We ran r2SCAN + spin-orbit coupling on free holes in O6 Te1 W1 (R-3) and found that its peak relaxation-time-normalized power factor at 300 K is 20 ×10¹⁰ W/(m K² s), its peak relaxation-time-normalized power factor at 600 K is 41 ×10¹⁰ W/(m K² s) and its peak relaxation-time-normalized power factor at 900 K is 53 ×10¹⁰ W/(m K² s).

When n-type carriers in ordered Ga0.8Al0.2Sb (R3m) is calculated with HSE06 + spin-orbit coupling, the peak relaxation-time-normalized power factor at 300 K is 12 ×10¹⁰ W/(m K² s), the peak relaxation-time-normalized power factor at 600 K is 34 ×10¹⁰ W/(m K² s) and the peak relaxation-time-normalized power factor at 900 K is 71 ×10¹⁰ W/(m K² s).